First-principles data

According to r2SCAN+rVV10, Sc5SbTe5 in C2/m has an ε_2 at 0.5 eV excluding the intraband (Drude) term of 15, an ε_2 at 0.75 eV excluding the intraband (Drude) term of 7.0, an ε_2 at 1 eV excluding the intraband (Drude) term of 3.5, an ε_2 at 1.25 eV excluding the intraband (Drude) term of 4.1, an ε_2 at 1.5 eV excluding the intraband (Drude) term of 4.8 and an ε_2 at 2 eV excluding the intraband (Drude) term of 7.1.
At the r2SCAN level, LaTiSi₃ in P6₃/mmc, No. 194 shows an ε_2 at 3 eV excluding the intraband (Drude) term of 18 and an ε_2 at 5 eV excluding the intraband (Drude) term of 11.
At the r2SCAN level, Mg₃PtIn in C2/m, No. 12 shows an ε_2 at 0.5 eV excluding the intraband (Drude) term of 72, an ε_2 at 0.75 eV excluding the intraband (Drude) term of 50, an ε_2 at 1 eV excluding the intraband (Drude) term of 40, an ε_2 at 1.25 eV excluding the intraband (Drude) term of 40, an ε_2 at 1.5 eV excluding the intraband (Drude) term of 27 and an ε_2 at 2 eV excluding the intraband (Drude) term of 20.
According to r2SCAN+rVV10, NiAu2Sb6 in P-31m has an ε_2 at 0.5 eV excluding the intraband (Drude) term of 120, an ε_2 at 0.75 eV excluding the intraband (Drude) term of 71, an ε_2 at 1 eV excluding the intraband (Drude) term of 59, an ε_2 at 1.25 eV excluding the intraband (Drude) term of 47, an ε_2 at 1.5 eV excluding the intraband (Drude) term of 44 and an ε_2 at 2 eV excluding the intraband (Drude) term of 27.
According to r2SCAN, Hf₃NiAu₂Zn₃ in P6̄2m, No. 189 has an ε_2 at 3 eV excluding the intraband (Drude) term of 12 and an ε_2 at 5 eV excluding the intraband (Drude) term of 9.7.
According to r2SCAN, CaTi₄Rh₅ in P4/mmm, No. 123 has an ε_2 at 3 eV excluding the intraband (Drude) term of 19 and an ε_2 at 5 eV excluding the intraband (Drude) term of 11.
At the r2SCAN level, Zr₄PdPt in P4/mcc, No. 124 shows an ε_2 at 0.5 eV excluding the intraband (Drude) term of 128, an ε_2 at 0.75 eV excluding the intraband (Drude) term of 76, an ε_2 at 1 eV excluding the intraband (Drude) term of 53, an ε_2 at 1.25 eV excluding the intraband (Drude) term of 40, an ε_2 at 1.5 eV excluding the intraband (Drude) term of 31 and an ε_2 at 2 eV excluding the intraband (Drude) term of 21.
At the r2SCAN level, Mg2Rh5GeP2 in P4/mbm shows an ε_2 at 3 eV excluding the intraband (Drude) term of 13 and an ε_2 at 5 eV excluding the intraband (Drude) term of 8.8.
According to r2SCAN, Ag₃Zn₂Al in P4/mmm, No. 123 has an ε_2 at 3 eV excluding the intraband (Drude) term of 13 and an ε_2 at 5 eV excluding the intraband (Drude) term of 2.4.
According to r2SCAN, Sr₂ScSnO₆ in Fm3̄m, No. 225 has an ε_2 at 0.5 eV excluding the intraband (Drude) term of 7.4, an ε_2 at 0.75 eV excluding the intraband (Drude) term of 1.3, an ε_2 at 1 eV excluding the intraband (Drude) term of 0.47, an ε_2 at 1.25 eV excluding the intraband (Drude) term of 0.50, an ε_2 at 1.5 eV excluding the intraband (Drude) term of 0.54 and an ε_2 at 2 eV excluding the intraband (Drude) term of 0.06.
At the r2SCAN level, ordered SrGe₁.₅Si₀.₅ in Fmmm, No. 69 shows an ε_2 at 3 eV excluding the intraband (Drude) term of 11 and an ε_2 at 5 eV excluding the intraband (Drude) term of 7.4.
At the r2SCAN level, Zr₃S₄ in Cmmm, No. 65 shows an ε_2 at 0.5 eV excluding the intraband (Drude) term of 15, an ε_2 at 0.75 eV excluding the intraband (Drude) term of 13, an ε_2 at 1 eV excluding the intraband (Drude) term of 35, an ε_2 at 1.25 eV excluding the intraband (Drude) term of 23, an ε_2 at 1.5 eV excluding the intraband (Drude) term of 10 and an ε_2 at 2 eV excluding the intraband (Drude) term of 4.4.
At the r2SCAN level, Hf4Zr4In3 in Immm shows an ε_2 at 3 eV excluding the intraband (Drude) term of 17 and an ε_2 at 5 eV excluding the intraband (Drude) term of 8.1.
At the r2SCAN level, YMgPd₆ in P4/mmm, No. 123 shows an ε_2 at 0.5 eV excluding the intraband (Drude) term of 54, an ε_2 at 0.75 eV excluding the intraband (Drude) term of 33, an ε_2 at 1 eV excluding the intraband (Drude) term of 22, an ε_2 at 1.25 eV excluding the intraband (Drude) term of 16, an ε_2 at 1.5 eV excluding the intraband (Drude) term of 16 and an ε_2 at 2 eV excluding the intraband (Drude) term of 15.
At the r2SCAN level, Sc₄Pt₅Ag in P4/mmm, No. 123 shows an ε_2 at 3 eV excluding the intraband (Drude) term of 8.8 and an ε_2 at 5 eV excluding the intraband (Drude) term of 13.
According to r2SCAN, UIrPt4 in F-43m has an ε_2 at 3 eV excluding the intraband (Drude) term of 16 and an ε_2 at 5 eV excluding the intraband (Drude) term of 9.0.